Computed values

ordered LaZr$_{0.5}$Ti$_{0.5}$Si$_{0.5}$Ge$_{0.5}$ (P222, No. 16), (2+2) SL / PBEsol+DMFT / γ$_{el}$ 11.781 mJ/(mol K²)
Sc2Au4ZnAl (R-3m) / DFT (r2SCAN) / energy above the convex hull 30 meV/atom / cohesive energy of the solid 4.04 eV/atom / electronic density of states at the Fermi level N(E$_F$) 0.45 per eV per atom / bare Sommerfeld coefficient 8.40 mJ/(mol K²) / calculated density 11.52 g/cm^3 / heat of formation with spin-orbit effects included -0.708 eV/atom
Cu$_2$Ag$_2$F$_7$ (C2/m, No. 12) / r2SCAN+U / energy above the convex hull 4 meV/atom / electronic density of states at the Fermi level N(E$_F$) 0.19 per eV per atom / bare Sommerfeld coefficient 4.8 mJ/(mol K²) / calculated density 5.60 g/cm^3
ScHf2Rh (Immm) / DFT (r2SCAN) / energy above the convex hull 70 meV/atom / cohesive energy of the solid 6.02 eV/atom / electronic density of states at the Fermi level N(E$_F$) 0.62 per eV per atom / bare Sommerfeld coefficient 5.80 mJ/(mol K²) / calculated density 10.54 g/cm^3 / heat of formation with spin-orbit effects included -0.469 eV/atom
K2NiF4-type RuBa$_2$O$_4$ / DFT (r2SCAN) / energy above the convex hull 0.0 meV/atom / cohesive energy of the solid 5.40 eV/atom / electronic density of states at the Fermi level N(E$_F$) 0.29 per eV per atom / bare Sommerfeld coefficient 4.76 mJ/(mol K²) / calculated density 6.81 g/cm^3
Au$_2$LaGe (P6$_3$/mmc, No. 194) / DFT (r2SCAN) / energy above the convex hull 126 meV/atom / cohesive energy of the solid 4.32 eV/atom / electronic density of states at the Fermi level N(E$_F$) 0.53 per eV per atom / bare Sommerfeld coefficient 5.00 mJ/(mol K²) / calculated density 11.11 g/cm^3 / heat of formation with spin-orbit effects included -0.662 eV/atom
Cu$_4$Pt$_3$Ni$_2$ (C2/m, No. 12) / DFT (r2SCAN) / energy above the convex hull 48 meV/atom / cohesive energy of the solid 4.76 eV/atom / electronic density of states at the Fermi level N(E$_F$) 0.61 per eV per atom / bare Sommerfeld coefficient 12.87 mJ/(mol K²) / calculated density 13.88 g/cm^3 / heat of formation with spin-orbit effects included -0.091 eV/atom
V$_2$MoS$_6$ (R-3, No. 148) / PBEsol+DMFT / γ$_{el}$ 20.124 mJ/(mol K²)
Al$_3$Ni$_5$ (Im-3m, No. 229) / PBEsol+DMFT / γ$_{el}$ 11.464 mJ/(mol K²)
YPt3Si (I4mm) / DFT (r2SCAN) / energy above the convex hull 0.0 meV/atom / cohesive energy of the solid 6.33 eV/atom / electronic density of states at the Fermi level N(E$_F$) 0.44 per eV per atom / bare Sommerfeld coefficient 5.15 mJ/(mol K²) / calculated density 13.26 g/cm^3 / heat of formation with spin-orbit effects included -1.140 eV/atom
Pd6PtCu5 (Cmmm) / DFT (r2SCAN) / energy above the convex hull 22 meV/atom / cohesive energy of the solid 4.24 eV/atom / electronic density of states at the Fermi level N(E$_F$) 0.73 per eV per atom / bare Sommerfeld coefficient 20.6 mJ/(mol K²) / calculated density 11.71 g/cm^3 / heat of formation with spin-orbit effects included -0.094 eV/atom
MnAg$_2$TlS$_4$ (I-42m, No. 121) / DFT (r2SCAN) / energy above the convex hull 108 meV/atom / cohesive energy of the solid 3.19 eV/atom / electronic density of states at the Fermi level N(E$_F$) 0.25 per eV per atom / bare Sommerfeld coefficient 4.72 mJ/(mol K²) / calculated density 5.39 g/cm^3 / heat of formation with spin-orbit effects included -0.313 eV/atom